DFT results

PBEsol gives In2GaAlP4 [No. 6] a cell volume of 182.1 Å³ and a number of formula units Z of 1.
N12 predicts that PbSiO4 [No. 65] has a unit cell volume (Z = 2) of 127.3 Å³.
PBEsol predicts that TiWCN [No. 109] has a unit-cell volume of 157.2 Å³ and a number of atoms in the cell of 16.
rMS-RPBEl predicts that antifluorite Rb2O has a volume of the unit cell of 342.2 Å³ and a number of atoms in the cell of 12.
r²SCAN+U gives BaMn4O8 [No. 87] a conventional cell volume (Z = 2) of 287.8 Å³.
PET-OMat-S (machine-learned potential) predicts that Rh6ZnAgGa4 [No. 139] has a cell volume V of 343.3 Å³ and a number of formula units Z of 2.
PBEsol gives Ti2TaWC4 [No. 10] a volume of the unit cell of 81.74 Å³ and a number of atoms in the cell of 8.
r2SCAN predicts that Ag4Au [C2/m] has a cell volume of 173.2 Å³ and a number of formula units Z of 2.